HSE predicts that Cs2InAlF6 (space group Fm-3m) has a magnetic moment per atom of 0.00 μB/atom.
PBEsol+SOC gives Ni$_{2}$Cu$_{3}$Ag$_{3}$Al$_{2}$ (space group Pm, #6) a magnetic moment per atom of 0.04 μB/atom.
r2SCAN+U gives CuCr$_{3}$(PO$_{4}$)$_{4}$ (space group Pm, #6) a magnetic moment per atom of 0.29 μB/atom.
r2SCAN+rVV10 predicts that Hg$_{2}$ReF$_{6}$ (space group P$\bar{3}$1m, #162) has a magnetic moment per atom of 0.00 μB/atom.
r2SCAN+U predicts that NiInAtO$_{6}$ (space group P4$_{2}$nm, #102) has a magnetic moment per atom of 0.00 μB/atom.
r2SCAN+U gives MgCr$_{4}$O$_{8}$ (space group R$\bar{3}$m, #166) a magnetic moment per atom of 0.16 μB/atom.
r²SCAN predicts that La$_{3}$CoNi (space group C2/m, #12) has a magnetic moment per atom of 0.09 μB/atom.
r²SCAN predicts that Fe$_{2}$Pd$_{3}$Pt$_{2}$ (space group C2/m, #12) has a magnetic moment per atom of 1.20 μB/atom.
r²SCAN predicts that Sc$_{3}$Mg$_{2}$Al (space group P4/mmm, #123) has a magnetic moment per atom of 0.09 μB/atom.
r2SCAN+U+rVV10 gives Ni(OH)F (space group R3m, #160) a magnetic moment per atom of 0.00 μB/atom.
r2SCAN+rVV10 gives Ta$_{2}$O$_{5}$(CO$_{2}$) (space group P1, #1) a magnetic moment per atom of 0.00 μB/atom.
r²SCAN predicts that LaMnTi$_{2}$O$_{6}$ (space group P4$_{2}$/nmc, #137) (remark: the magnetic order is undecided) has a magnetic moment per atom of 0.10 μB/atom.